DFT results

At the PET-OMat-S (machine-learned potential) level, Fe4 Se1 Te3 (P-6m2) shows a unit cell volume of 146.8 Å³ and a number of formula units Z of 1.
According to r²SCAN, Co1 In5 Ti1 (P4/mmm) has a cell volume V of 142.8 Å³, a number of atoms in the cell of 7 and a volume per atom of 20.40 Å³.
According to PET-OMat-S+D3(BJ) (machine-learned potential), zinc-blende ZnS has a unit cell volume (Z = 4) of 155.7 Å³.
According to SevenNet-l3i5 (machine-learned potential), rock-salt strontium sulfide (Fm-3m) has a conventional cell volume of 222.8 Å³, a number of atoms in the cell of 8 and a volume per atom of 27.86 Å³.
At the PBE+D3 level, Ca3 N1 P1 (Pm-3m) shows a unit cell volume (Z = 1) of 102.3 Å³ and a volume per atom of 20.45 Å³.
At the r2SCAN+U level, Ni1 O6 Si1 Y2 (I41/acd) shows a conventional cell volume (Z = 16) of 1904 Å³ and a volume per atom of 11.90 Å³.
According to r²SCAN, Y5Mg (C2/m) has a unit cell volume of 377.6 Å³ and a number of atoms in the cell of 12.
At the r2SCAN+U+rVV10 level, Mn(O2)(SO4)·7H2O (P-1) shows a conventional cell volume of 500.5 Å³ and a number of formula units Z of 2.
According to PBE, CuS (P42/mmc) has a cell volume of 73.50 Å³ and a number of formula units Z of 2.
At the Stillinger-Weber (force field) level, Cd1 Hg1 Se4 Zn2 (Amm2) shows a volume of the unit cell of 403.4 Å³ and a number of atoms in the cell of 16.
According to AM05, BaSi (barium monosilicide) (Cmcm) has a volume of the unit cell of 243.5 Å³ and a number of atoms in the cell of 8.
According to PBEsol, Au1 Mg2 Pd3 Zn10 (Cm) has a unit cell volume of 478.8 Å³ and a number of atoms in the cell of 32.